Simulation summary

formula & space group & system & functional & remark & result & experimental value \\
\hline
As4 Rb4 Ti1 Zr1 & I222 & - & hybrid DFT (HSE06) & - & density 3.616 g/cm³; mean distance to the nearest neighbour 2.912 Å; lattice constant a 6.750 Å; lattice constant b 7.619 Å; lattice constant c 13.94 Å; mean distance from the As site to its 2 nearest neighbours 2.544 Å & - \\
In2 K1 Se2 & R3̄m & no spin & r2SCAN+rVV10 & - & density 5.12 g/cm³; cohesive energy 3.19 eV/atom; states at Fermi level 0.19 per eV per atom & - \\
Ag1 As2 S2 Se4 Tl1 Zn2 & I222 & - & DFT (r2SCAN) & - & density 5.38 g/cm³; energy above competing phases 40 meV/atom; cohesive energy 2.91 eV/atom & - \\
body-centered orthorhombic beryllium dihydride & - & - & DFT (r2SCAN) & - & density 0.78 g/cm³; cohesive energy 2.91 eV/atom & BeH2 (amorphous): density = 0.65 g/cm³ (298 K) \\
BeSi2Sb2 & R-3m & - & r2SCAN+rVV10 & - & density 4.69 g/cm³; energy above competing phases 201 meV/atom; cohesive energy 3.62 eV/atom; states at Fermi level 0.22 per eV per atom & - \\
Br9 Rb3 Sb2 & P3̄m1 & - & r2SCAN+rVV10 & - & density 4.07 g/cm³ & - \\
Hf1 Mn4 Si3 & Cmcm & - & DFT (r2SCAN) & - & density 7.48 g/cm³; energy above competing phases 31 meV/atom; cohesive energy 4.63 eV/atom; states at Fermi level 0.40 per eV per atom & - \\
As15Te2S16Br15 & P1 & no spin & HSE06+D3 & - & density 4.38 g/cm³ & - \\
Bi1 Ga2 Sb1 & I4̄2d & - & r2SCAN+rVV10 & - & density 6.52 g/cm³; energy above competing phases 6 meV/atom; cohesive energy 2.95 eV/atom; states at Fermi level 0.00 per eV per atom & - \\
Fe2 Si1 Ti1 & Fm3̄m & - & DFT (r2SCAN) & - & density 6.93 g/cm³; energy above competing phases -37 meV/atom; cohesive energy 5.20 eV/atom & - \\
As1 Bi1 Ge1 Zn1 & I2₁2₁2₁ & - & r2SCAN+rVV10 & - & density 6.64 g/cm³; energy above competing phases 133 meV/atom; cohesive energy 2.82 eV/atom; states at Fermi level 0.02 per eV per atom & - \\
Si₀.₅₄Y₀.₃₄Al₀.₁₂O₁.₁₃₈N₀.₄₂₁ glass & - & - & a learned potential & - & density 3.655 g/cm³; number density 77.461 atoms/nm³; mean coordination of the cations 4.922 & - \\
La2 Ni2 Zn1 & Immm & - & DFT (r2SCAN) & - & density 7.52 g/cm³; energy above competing phases 3 meV/atom; cohesive energy 4.05 eV/atom; states at Fermi level 0.77 per eV per atom & - \\
Ge₄₀Sb₁₁S₄₉ glass & - & - & a learned potential & - & density 3.760 g/cm³; number density 38.941 atoms/nm³; mean coordination 2.902 & - \\
amorphous In80Ga20 oxide & - & - & r2SCAN+rVV10 & a learned potential made the glass & density 6.621 g/cm³; Young's modulus 106.297 GPa; mean coordination of the cations 5.450; mean bond length 2.117 Å; formation energy -1.825 eV/atom & - \\
Al4 Cu4 Mo3 V1 & I4mm & - & DFT (r2SCAN) & - & density 6.994 g/cm³; mean distance to the nearest neighbour 2.552 Å; lattice constant a 4.431 Å; lattice constant c 16.95 Å; mean distance from V to its 14 nearest neighbours 2.825 Å; mean distance from Mo to its 14 nearest neighbours 2.827 Å & - \\
LaHP₂O₇·3H₂O & Aea2 & - & r2SCAN+rVV10 & - & density 2.93 g/cm³ & - \\
Pb4 Sn1 Te5 & I4/mmm & - & r2SCAN+rVV10 & - & density 7.80 g/cm³; energy above competing phases 3 meV/atom; cohesive energy 3.28 eV/atom & - \\
Ga5Ge2 & C2 & - & DFT (r2SCAN) & - & density 5.11 g/cm³; energy above competing phases 16 meV/atom; cohesive energy 3.12 eV/atom & - \\
62.1SiO₂·24.1Y₂O₃·13.8B₂O₃ glass & - & - & r2SCAN+rVV10 & a learned potential made the glass & density 3.52 g/cm³ & - \\
ditantalum carbide (Ta₂C) & Pbcn & - & DFT (r2SCAN) & - & density 15.02 g/cm³; energy above competing phases 51 meV/atom; cohesive energy 8.49 eV/atom; states at Fermi level 0.28 per eV per atom & Ta2C (hexagonal): density = 14.9 g/cm³ (theoretical density), cohesive energy = 8.58 eV per atom (atomization energy from thermochemical data at 298 K) \\
Ba6 Po2 Ru1 & Fm3̄m & - & r2SCAN+rVV10 & - & density 6.12 g/cm³; energy above competing phases 201 meV/atom; cohesive energy 3.40 eV/atom; states at Fermi level 0.79 per eV per atom & - \\
Mn1 O6 Sr2 Ta1 & I4/mmm & - & r2SCAN+U & - & density 6.69 g/cm³ & - \\
LaSiSb & Cmcm & - & DFT (r2SCAN) & - & density 5.95 g/cm³; energy above competing phases 194 meV/atom; cohesive energy 4.54 eV/atom; states at Fermi level 0.31 per eV per atom & - \\